## monoclinic SnAlPd2 (No. 14)
vdW-DF3-opt1 results
remark: doubtful: it includes the strain energy of another functional's geometry
formation energy: -0.66 eV/atom

## tetragonal Pt3Cr2 (No. 139), keeping the V2Pt3 lattice
DFT-LDA results
calculated band gap Eg: 0.00 eV

## monoclinic Tl2RbCs3Br6 (No. 12)
r2SCAN+rVV10 results
calculated minimum vertical band gap in the presence of SOC: 3.72 eV

## tetragonal TiCu2O4 (No. 88)
r2SCAN+U results
formation energy: -1.73 eV/atom

## orthorhombic InRh2Sc6 (No. 71)
DFT (r2SCAN) results
theoretical density: 5.11 g/cm³

## cubic PdFe4Nb (No. 216)
DFT (PBEsol) results
remark: without LO-TO splitting
highest Γ-point phonon frequency: 372 1/cm

## rhombohedral MnGe2Se4 (No. 166), at 600 kelvin
r2SCAN+rVV10 results
Λ_median of heat-carrying phonons: 6.8 nm
median group velocity of heat-carrying phonons: 1.9 km s⁻¹
median lifetime of heat-carrying phonons: 3.5 ps

## amorphous Ge20In8Se72
r2SCAN+rVV10 results
remark: a learned potential made the glass
mass per unit volume: 4.43 g/cm³